{"compound": "InN", "method": "PET-MAD-S 1.6 (machine-learned potential)", "unit cell volume (Z = 2) [Å³]": 62.18}
{"compound": "CdCl2-type CoCl2", "space_group": "R-3m", "method": "HSEsol", "unit cell volume (hexagonal axes) [Å³]": 198.2, "number of formula units Z": 3}
{"compound": "triclinic NiTiSiO5", "space_group": "P1, #1", "method": "r2SCAN+U", "unit cell volume (32 atoms) [Å³]": 332.2}
{"compound": "triclinic Ag5CrNi4O10", "space_group": "P-1, #2", "method": "PBE+U", "unit cell volume [Å³]": 227.0, "number of atoms in the cell": 20, "volume per atom [Å³]": 11.35}
{"compound": "trigonal Bi3Rh3O11", "space_group": "P-3m1, #164", "method": "DFT (r2SCAN)", "unit cell volume (68 atoms) [Å³]": 827.6}
{"compound": "hexagonal ZrCo6P4", "space_group": "P-6m2, #187", "method": "DFT-PBEsol", "unit cell volume [Å³]": 122.5, "number of formula units Z": 1}
{"compound": "rhombohedral Bi2SnSe4", "space_group": "R3m, #160", "method": "r2SCAN+rVV10", "unit cell volume (hexagonal axes) [Å³]": 603.8, "number of atoms in the cell": 21}
{"compound": "cristobalite-like BAsO4", "method": "DFT-PBE", "unit cell volume [Å³]": 143.8, "number of formula units Z": 2, "volume per atom [Å³]": 11.98}
{"compound": "Ag2SnP2", "space_group": "P-3m1", "method": "DFT-PBEsol", "unit cell volume [Å³]": 95.45, "number of formula units Z": 1, "volume per atom [Å³]": 19.09}
{"compound": "β-CoAl", "method": "DFT-PBEsol", "unit cell volume (Z = 1) [Å³]": 22.66}
{"compound": "Ni12Pt2Ge7", "space_group": "P-6", "method": "DFT (r2SCAN)", "unit cell volume (21 atoms) [Å³]": 256.6}
{"compound": "orthorhombic YAl2N3", "space_group": "Cmc21, #36", "method": "DFT (r2SCAN)", "unit cell volume [Å³]": 297.8, "number of atoms in the cell": 24}
{"compound": "CsRb2Ag3Bi2", "space_group": "R-3m", "method": "DFT (r2SCAN)", "unit cell volume (hexagonal axes, Z = 3) [Å³]": 861.1}
{"compound": "tetragonal HfWO5", "space_group": "I4mm, #107", "method": "MACE-MPA-0 (machine-learned potential)", "unit cell volume [Å³]": 279.5, "number of formula units Z": 2, "volume per atom [Å³]": 19.97}
{"compound": "tetragonal RaAuOF", "space_group": "P4/nmm, #129", "method": "DFT (LDA)", "unit cell volume [Å³]": 137.0, "number of atoms in the cell": 8}
{"compound": "triclinic Fe2Pd2NiPt5", "space_group": "P1, #1", "method": "PET-OMat-S (machine-learned potential)", "unit cell volume (Z = 1) [Å³]": 145.0}
{"compound": "Au3Cu", "space_group": "Pm-3m", "method": "PET-MAD-S 1.6 (machine-learned potential)", "unit cell volume (4 atoms) [Å³]": 65.03}
{"compound": "triclinic SO3I2Cl", "space_group": "P-1, #2", "method": "HSE06+D3", "unit cell volume (Z = 2) [Å³]": 321.6}
{"compound": "V4Fe5Ga", "space_group": "P4/mmm", "method": "DFT (r2SCAN)", "unit cell volume [Å³]": 124.5, "number of formula units Z": 1}
{"compound": "orthorhombic Cd4HgSSe4", "space_group": "Imm2, #44", "method": "hybrid DFT (HSE06)", "unit cell volume [Å³]": 567.2, "number of formula units Z": 2}
{"compound": "tetragonal CoSi2", "space_group": "P4/mmm, #123", "method": "DFT (r2SCAN)", "unit cell volume (3 atoms) [Å³]": 37.44, "volume per atom [Å³]": 12.48}
{"compound": "monoclinic ReIrSi2", "space_group": "P21, #4", "method": "DFT (r2SCAN)", "unit cell volume (Z = 2) [Å³]": 109.5}
{"compound": "kesterite-type Cu2ZnGeS4", "method": "PBE0", "unit cell volume (Z = 2) [Å³]": 302.1}
{"compound": "hexagonal RhSi", "space_group": "P63/mmc, #194", "method": "DFT (r2SCAN)", "unit cell volume [Å³]": 58.40, "number of atoms in the cell": 4, "volume per atom [Å³]": 14.60}